Simulation summary

At the HSE06 hybrid DFT level, NiGdSb (space group F-43m) shows a computed least direct gap of 1.55 eV and a computed band gap with spin-orbit coupling of 0.47 eV.
According to GGA-PBEsol, Cu2Al (space group C2/m) has a density of states within about 0.2 eV of the Fermi level of 0.253 states/eV per atom.
According to r2SCAN meta-GGA, RbGd2CuS4 (space group Cmcm) (at 600 K) has a lattice thermal conductivity within one 100 nm grain (a) of 1.7 W/(m K), a lattice thermal conductivity within one 100 nm grain (b) of 0.88 W/(m K) and a lattice thermal conductivity within one 100 nm grain (c) of 1.0 W/(m K).
At the HSE03+SOC level, TaNb2SiGe5 (space group C2) (+2.4% (001) biaxial strain, out-of-plane dimension fixed) shows a computed band gap of 0.00 eV.
According to r²SCAN+rVV10 with HSE06 band edges, P-4m2 CdZnTe2(100) [zincblende (110)] on Fd-3m C(110) has a conduction offset (film less substrate) of -3.58 eV.
According to EAM (force field), PtFe5 (space group Cmmm) has a lowest optical phonon at the zone centre (negative if imaginary) of 107.4 cm⁻¹.
According to r2SCAN meta-GGA, the (001) surface of CuAsSe (space group Pbcn) (Cu-terminated, with AsSe and Se beneath) has a tensile surface stress averaged over directions of 0.8 N/m.
At the r2SCAN meta-GGA level, VBiSr2O6 (space group Cmc2_1) shows an electrons per atom (filled shells, Bi 6s) of 1.7, a band centre from the valence band top (filled shells, Bi 6s) of -8.04 eV, an electrons per atom (filled shells, Bi 6p) of 1.4, a band centre from the valence band top (filled shells, Bi 6p) of -3.01 eV, an electrons per atom (filled shells, V 3d) of 3.0 and a band centre from the valence band top (filled shells, V 3d) of -3.65 eV.
According to r²SCAN+rVV10, Ta2In3LiO6 (space group P6_3/mcm) has a contrast of the reflectance between polarisations at 633 nm of 79 points.
According to r2SCAN meta-GGA, GaAlY6N2 (space group Fm-3m) has a density of states within about 0.2 eV of the Fermi level of 0.385 states/eV per atom.
According to r2SCAN meta-GGA, Ruddlesden–Popper Ti3Gd2Na2O10 has a distance to the next valence band of its spin of 0.00 eV.
According to r2SCAN meta-GGA, HgAg2SiSe4 (space group I-42m) has a bulk modulus of 53 GPa.
According to GGA-PBEsol, Zn3CuRh2 (space group Cmmm) (cell parameters taken from Rh2AgZn3) has a lowest optical phonon at the zone centre (negative if imaginary) of 61.59 cm⁻¹.
At the r2SCAN meta-GGA level, Ni4RhGa5 (space group P4/mmm) shows a mean Bader basin volume (Ni) of 12.1 Å³, a mean Bader basin volume (Rh) of 16.1 Å³ and a mean Bader basin volume (Ga) of 11.6 Å³.
At the r²SCAN+rVV10 level, monoclinic yttrium tantalate (001) deposited on cubic gallium phosphide (110) shows a work of separation of 0.756 J/m², a shortest distance across of 1.92 Å and an interface dipole of -0.656 eV.
At the r2SCAN meta-GGA level, Pd3S8 (space group R-3) shows a resistivity rise at 300 K of 0.38 % per K, a resistivity at 77 K of 6.0 μΩ cm, a resistivity of 8nm wire along best of three axes at 300 K of 64 μΩ cm, a current weighted mean free path at 300 K of 5.0 nm, a Drude lifetime at 300 K of 8.8 fs and an electronic thermal conductivity by Wiedemann Franz at 300 K of 17 W/(m K).
According to SevenNet-0 (machine-learned potential), CdSrH2O2F2 (space group Pm) has a formation energy of -2.08 eV per atom.
At the r²SCAN+rVV10 level, CdH10C8O12 (space group P-1) shows a mean electron effective mass of 3.30 electron masses.
According to r²SCAN+rVV10 with HSE06 band edges, F-43m SiGe(110) on P63/mmc WS2(0001) has a valence offset (film less substrate) of 0.29 eV and a conduction offset (film less substrate) of -0.21 eV.
At the r2SCAN meta-GGA level, the (100) surface of Sn4Ag4Y3 (space group Immm) (Sn4Ag4Y3-terminated, with Sn4Ag4Y3 beneath) shows a surface energy of 1.21 J/m².
According to r2SCAN meta-GGA, Zn3Sc (space group Cmcm) has a computed band gap of 0.00 eV.
According to r2SCAN meta-GGA, ZnSrP2 (space group Pnma) has a bulk modulus of 60 GPa.
At the r2SCAN meta-GGA level, LaMgGeSi (space group I41/amd) shows a states at the Fermi level of 0.21 per eV per atom.
According to DFT-LDA, YbCs2Cl4 (space group I4/mmm) (-0.75% biaxial strain parallel to (001)) has a computed band gap of 0.65 eV.
According to PBEsol+DMFT at 600 K, Mn4SmNdSr2O12 (space group Cm) (remark: 4f levels left out; 4f moments left out) has a magnetic ions' share of the states at the poorer edge of the gap by DMFT, taken as 0 if there is no gap or a wide band sets it of 0.00 % and a mean lasting moment of the Mn atoms by DMFT of 3.39 μB.
At the r2SCAN meta-GGA level, SrPt2CuGa (space group I-4m2) shows an absorption of a small sphere in water (400 to 700 nm) of 18 μm²/μm³ and an absorption of a small sphere in water (700 to 1350 nm) of 8.3 μm²/μm³.
At the PBEsol+DMFT level, CoAuS2 (space group P6_3/mmc) shows a largest lasting moment of a d shell in the paramagnet of 0.052 μB and a largest instantaneous moment of a d shell of 1.267 μB.
According to HSE06 hybrid DFT, HgFrBr2Cl (space group P4/mmm) has a computed band gap of 0.00 eV.
According to r²SCAN+rVV10, SnPbS2 (space group P2_1/m) has a volume of 25.3 Å³ per atom.
According to GGA-PBEsol, LaZrNi2 (space group Amm2) has a bulk modulus of 86 GPa.
At the r²SCAN+rVV10 level, Be3Bi2P4 (space group P1) shows a net magnetic moment of 0.00 μB per atom.
According to HSE06 + SOC, electrons in K2ZnCr4O14·2H2O (space group P-1) (remark: The electrons are so heavy that they may hop rather than move in bands, which the calculation assumes) has a Seebeck coefficient at 900 K (doping 1e+18 per cm³) of -821 μV/K, a Seebeck coefficient at 900 K (doping 1e+19 per cm³) of -623 μV/K, a Seebeck coefficient at 900 K (doping 1e+20 per cm³) of -424 μV/K and a Seebeck coefficient at 900 K (doping 1e+21 per cm³) of -227 μV/K.